Computed values

formula, symmetry, system, method, remark, result
Na2CuV2O4F6·2H2O, P21/c, "(100) surface, ending in F over Na, from the bulk band edges", HSE06, -, surface ionisation energy 8.20 eV
VFrP2S7, C2, -, r2SCAN+rVV10 shifted to the HSE06 gap, -, n∞ 2.19; optical permittivity ε_opt 4.80; index of refraction at 589 nm 2.29; long-wavelength Δn 0.172; birefringence at 589 nm 0.231; direct-transition absorption onset at α = 1 × 10⁴ cm⁻¹ 2.48 eV
KSmSe2 (potassium samarium selenide), R-3m, -, r2SCAN, -, electronic contribution to the dielectric constant from r2SCAN 5.11
ordered CdS0.25Se0.75, R3m, "+2% biaxial strain in the (0001) plane, other dimensions held", r2SCAN, -, strain energy per atom 8.147 meV per atom; ⟨σ∥⟩ (tension positive) 2.242 GPa
C16H6Cl2N4, P21/c, -, r2SCAN+rVV10, -, electron density-of-states effective mass 3.6 mₑ; conduction-band effective DOS at 300 K 1.7e+20 cm⁻³; energy distance from the lowest conduction band to the next 0.00 eV; hole eff. mass 3.8 mₑ; effective hole mass for density of states calculations 5.3 mₑ; VB effective density of states at 300 K 3e+20 cm⁻³
Sn3TeSeS, P21/m, CB electrons, r2SCAN with spin–orbit coupling, "The undoped crystal's own electrons and holes change the coefficient by 10 μV/K or more up to 10¹⁸ per cm³ at 600 K and up to 10¹⁹ at 900 K, and the second set's often at heavier doping and lower temperature too. Those values hang on the gap, and on giving electrons and holes the same relaxation time. r2SCAN usually makes a gap too narrow. HSE06 gives these bands a gap of 0.54 eV", largest ratio of power factor to scattering time at 300 K 4.4 ×10¹⁰ W/(m K² s); largest ratio of power factor to scattering time at 600 K 15 ×10¹⁰ W/(m K² s); largest ratio of power factor to scattering time at 900 K 29 ×10¹⁰ W/(m K² s)
PdGaAl intermetallic, F-43m, -, r2SCAN, -, elastic shear modulus 27.9 GPa; E-modulus 77.6 GPa; Poisson's ratio 0.39; density 6.56 g cm⁻³; bulk modulus 119 GPa; AU 0.30
CsMgSbBr6, P312, -, r2SCAN, -, cell volume per atom 40.0 Å^3/atom
Mg3PtPd, Cmcm, "(010) surface, 15.9 Å film", PBEsol, -, work function 2.85 eV
rutile TiO2, -, Cu(Ti) center, r2SCAN with HSE06 band edges, further charges may be stable, emission linewidth at 300 K for electron capture by the -1 charge state 0.56 eV
alpha-Al2O3, R-3c, -, r2SCAN, -, hole effective mass in the Fröhlich model 5.2 mₑ; Fröhlich effective mass for electrons 0.40 mₑ
Li3AlN2, Ia-3, at 300 K, r2SCAN, -, 3rd-order/2nd-order force ratio in percent for thermal displacements with classical statistics 15; Γ_4ph as a percentage of Γ_total for heat-carrying phonons 3; coherence contribution to lattice thermal conductivity in percent 13
IrI2Br2, P-1, -, r2SCAN+rVV10, -, E_form -0.23 eV atom⁻¹
Hf3Al5B (hafnium aluminum boride), R32, -, r2SCAN, -, density of states within about 0.4 eV of the Fermi energy 0.358 states/eV per atom; maximum zone-centre vibrational frequency of the computational cell 476.9 1/cm
Bi2CuO3(SO4), C2/c, -, r2SCAN, -, B/G ratio 2.57; longitudinal sound velocity vL 3.64 km/s; shear-wave speed cs 1.84 km/s; Debye-averaged speed of sound 2.06 km/s; θ_Debye 257 K; amorphous limit of the lattice thermal conductivity 0.71 W m-1 K-1
CuCNSe, R3m, -, r2SCAN, -, E_form 0.23 eV atom⁻¹
ScAuAg intermetallic, I4mm, -, PBEsol, -, cell volume per atom 17.9 Å^3/atom
scheelite-type SrMoO4, I41/a, "Ir substituting for Sr, 1 in 4", PBEsol, -, total magnetization of the cell 1 μ_B; highest spin magnetic moment among all atomic sites 0.521 μ_B
CuV3O8 (copper vanadium oxide), P-1, "(010) facet, VO termination above O", r2SCAN, -, outward displacement of the outermost O atoms relative to the slab centre -0.22 Å; outward displacement of the outermost V atoms relative to the slab centre -1.52 Å
Cu3VTe3Se, R3m, -, r2SCAN, -, 1D u_rms(Cu) at 0 K 0.049 Å; 1D u_rms(V) at 0 K 0.041 Å; 1D u_rms(Te) at 0 K 0.039 Å; 1D u_rms(Se) at 0 K 0.043 Å
ordered Hf0.5Zr0.5O2, Pc, "(010) facet, 10.1 Å film", PBEsol, -, surface electron affinity (EA) 3.67 eV
CaSn2N2 (calcium tin nitride), R-3m, at 300 K, r2SCAN+rVV10, -, 3rd-order/2nd-order force ratio in percent for thermal displacements with classical statistics 17; Γ_4ph as a percentage of Γ_total for heat-carrying phonons 4; coherence contribution to lattice thermal conductivity in percent 1
cobalt monosilicide (100)/titanium monoboride (001) interface, -, -, r2SCAN+rVV10, -, work per unit area to separate the interface into two free surfaces 4.03 J m-2; shortest interatomic distance across the interface 2.02 Å; contact potential difference 0.80 eV
CsPSeS2, Immm, -, r2SCAN+rVV10, -, 1D u_rms(Cs) at 298 K 0.171 Å; 1D u_rms(P) at 298 K 0.151 Å; 1D u_rms(Se) at 298 K 0.161 Å; 1D u_rms(S) at 298 K 0.172 Å